AuZnAl4 intermetallic (space group #123)
functional: r2SCAN meta-GGA
energy above the hull (EAH): 3 meV/atom
cohesive energy Ec: 3.45 eV/atom
DOS at the Fermi level: 0.22 per eV per atom
Sommerfeld parameter γ from the bare DOS at EF: 3.12 mJ/(mol K²)
volumetric mass density: 5.81 g cm⁻³
formation energy per atom including spin-orbit coupling: -0.262 eV/atom

gadolinium nickel boride (GdNi4B) (space group #191)
functional: r2SCAN meta-GGA
energy above the hull (EAH): 0.0 meV/atom
cohesive energy Ec: 5.24 eV/atom
DOS at the Fermi level: 0.36 per eV per atom
Sommerfeld parameter γ from the bare DOS at EF: 5.16 mJ/(mol K²)
volumetric mass density: 9.09 g cm⁻³

copper gallium selenide (CuGa2Se4) (space group #121)
functional: r2SCAN meta-GGA
energy above the hull (EAH): 35 meV/atom
cohesive energy Ec: 3.36 eV/atom
DOS at the Fermi level: 0.57 per eV per atom
Sommerfeld parameter γ from the bare DOS at EF: 9.31 mJ/(mol K²)
volumetric mass density: 5.27 g cm⁻³

AgAu14Bi intermetallic (space group #123)
functional: r2SCAN meta-GGA
energy above the hull (EAH): 44 meV/atom
cohesive energy Ec: 3.29 eV/atom
DOS at the Fermi level: 0.31 per eV per atom
Sommerfeld parameter γ from the bare DOS at EF: 11.7 mJ/(mol K²)
volumetric mass density: 17.49 g cm⁻³
formation energy per atom including spin-orbit coupling: 0.049 eV/atom

La2Pd4In3 (space group Cmce)
functional: r2SCAN meta-GGA
energy above the hull (EAH): 34 meV/atom
cohesive energy Ec: 4.29 eV/atom
DOS at the Fermi level: 0.63 per eV per atom
Sommerfeld parameter γ from the bare DOS at EF: 13.41 mJ/(mol K²)
volumetric mass density: 8.92 g cm⁻³

Y4RuIr intermetallic (space group #15)
functional: r2SCAN meta-GGA
energy above the hull (EAH): 10 meV/atom
cohesive energy Ec: 5.52 eV/atom
DOS at the Fermi level: 0.63 per eV per atom
Sommerfeld parameter γ from the bare DOS at EF: 8.88 mJ/(mol K²)
volumetric mass density: 7.14 g cm⁻³
formation energy per atom including spin-orbit coupling: -0.533 eV/atom

rubidium sodium silver fluoride (RbNa4Ag3F12) (space group #204)
functional: r2SCAN meta-GGA
energy above the hull (EAH): 3 meV/atom
cohesive energy Ec: 3.38 eV/atom
DOS at the Fermi level: 0.76 per eV per atom
Sommerfeld parameter γ from the bare DOS at EF: 36.0 mJ/(mol K²)
volumetric mass density: 4.27 g cm⁻³

SrLa2Ag2 intermetallic (space group #127)
functional: r2SCAN meta-GGA
energy above the hull (EAH): 69 meV/atom
cohesive energy Ec: 3.23 eV/atom
DOS at the Fermi level: 1.28 per eV per atom
Sommerfeld parameter γ from the bare DOS at EF: 15.05 mJ/(mol K²)
volumetric mass density: 6.10 g cm⁻³